Calculated properties

Within DFT-r2SCAN, orthorhombic CuIrO₂ (space group No. 47) is found to have a conventional cell volume (4 atoms) of 45.84 Å³ and a volume per atom of 11.46 Å³.